DFT (r2SCAN) gives SnZnS2 [P-4m2] a crystallographic density Dx of 4.023 g/cc, an average nearest-neighbor distance of 2.470 Å, a length of lattice vector a of 3.989 Å, a c of 6.439 Å and an avg. NN distance at the Sn site (4 neighbors) of 2.792 Å.
an optimally tuned hybrid (PBE-based, with a spin-orbit correction) gives thallium indium disulfide (TlInS2) [R-3m] a calculated band gap indirectness (E_dir − Eg) from the optimally tuned hybrid of 0.56 eV.
DFT (PBEsol) gives TiTaAg2 [P2/m] an electronic DOS in a window of about ±0.2 eV centered on the Fermi energy of 0.834 states/eV per atom and a ⟨vF⟩ of 3.844 10⁵ m/s.
DFT (PBE) predicts that BaCr2As2 [I4/mmm] has a crystallographic density Dx of 5.94 g/cc, a signed distance to the hull of all other phases (positive above) of 9 meV/atom, an atomisation energy per atom of 3.73 eV/atom and a N(EF) of 0.58 per eV per atom.
PBE+D3(BJ) gives WMo3S5Se3 [Pm] (+3% uniaxial strain along [010]) a calculated band-gap energy of 0.71 eV.
DFT (PBE) predicts that antifluorite potassium oxide [Fm-3m] has a polycrystalline shear modulus in the Voigt-Reuss-Hill approximation of 12.72 GPa, a Hill Young's modulus EH of 33.14 GPa, a single-crystal elastic constant C11 of 62.97 GPa, a single-crystal elastic constant C12 of 10.64 GPa and a single-crystal elastic constant C44 of 7.48 GPa.
DFT-LDA predicts that TiWMoNi [F-43m] has a lowest optical phonon frequency at Γ (imaginary shown as negative) of 144.2 cm-1.
r2SCAN+rVV10 predicts that CsVBr3 [P63/mmc] has a calculated band-gap energy of 1.47 eV.
PET-OMAD-S (machine-learned potential) gives Ta3HfC4 [I4/mmm] an average volume per atom of 11.2 Å3/atom.
r2SCAN+U gives CrNbF6 [P4/mmm] a crystallographic density Dx of 3.37 g/cc, a signed distance to the hull of all other phases (positive above) of 115 meV/atom and a N(EF) of 0.34 per eV per atom.
DFT-LDA gives the (11-20) surface of Ge3SSeTe [P3m1] (4.0 Å film) (remark: doubtful: it includes the strain energy of another functional's geometry) a γ_surf of 0.36 J/m2.
DFT (r2SCAN) gives Ca6Ni2Si [P-3m1] a crystallographic density Dx of 2.24 g/cc, a signed distance to the hull of all other phases (positive above) of -7 meV/atom, an atomisation energy per atom of 3.19 eV/atom and a N(EF) of 0.88 per eV per atom.
DFT (r2SCAN) predicts that zincblende magnesium telluride has a crystallographic density Dx of 3.73 g/cc and an atomisation energy per atom of 3.05 eV/atom. Experimentally, MgTe (phase not stated) has a cohesive energy of 2.86 eV per atom (heats of formation). Experimentally, MgTe (wurtzite, P63mc) has a density of 3.86 g/cm³ (calculated density).
DFT (r2SCAN) predicts that CaLaSnH [P4/nmm] has a crystallographic density Dx of 5.01 g/cc, an atomisation energy per atom of 3.64 eV/atom and a N(EF) of 0.062 per eV per atom.
hybrid DFT (HSE06) predicts that lithium fluoride (LiF) (6 GPa) has a calculated band-gap energy of 12.32 eV. When LiF (NaCl structure, Fm-3m) at ambient pressure is measured, the band gap is 13.6 eV.
DFT (r2SCAN) predicts that LuInGa2O6 [P31m] has a formation enthalpy of -2.46 eV/atom.
DFT (PBEsol) gives W [Im-3m] a Poisson's ratio (Hill) of 0.293, a vL (polycrystal) of 5.246 km/s, a transverse elastic wave velocity in the polycrystal of 2.840 km/s and a ΘD (elastic) of 376.6 K. Experimentally, it has a Poisson's ratio of 0.28 (bulk), a longitudinal speed of sound of 5220 m/s (298 K, annealed), a transverse speed of sound of 2870 m/s, or 2.87 km/s (bcc) and a Debye temperature of 405 K.
r2SCAN+U predicts that LiNiCrF6 [P42nm] has an average volume per atom of 10.7 Å3/atom.
DFT (r2SCAN) predicts that tetragonal Ru2Sn3 has a crystallographic density Dx of 9.69 g/cc, a signed distance to the hull of all other phases (positive above) of -9 meV/atom and an atomisation energy per atom of 4.63 eV/atom.
DFT (r2SCAN) predicts that VFe2Ru [F-43m] has a formation enthalpy of -0.14 eV/atom.
DFT (r2SCAN) gives iron(II) sulfide (FeS) [P63mc] a largest atom-resolved magnetic moment of 3.27 μ_B and a volume magnetization μ0M of 0.00 T. Experiment gives FeS (hexagonal) an ordered moment of 4 μB (for Fe, neutron diffraction).
DFT (PBE) gives GdMgPd2 [Fm-3m] a largest atom-resolved magnetic moment of 6.97 μ_B, a volume magnetization μ0M of 0.00 T, an absolute value of the spin polarization at EF of 0.0 % and an E(lowest non-FM order) − E(FM) of -7 meV per magnetic atom.
DFT (r2SCAN) gives EuWC2 [Pnma] a crystallographic density Dx of 10.68 g/cc, an atomisation energy per atom of 6.45 eV/atom and a N(EF) of 0.47 per eV per atom.
r2SCAN+D4 predicts that (PHClF)(PClF2) [P1] has a crystallographic density Dx of 2.02 g/cc and a signed distance to the hull of all other phases (positive above) of 101 meV/atom.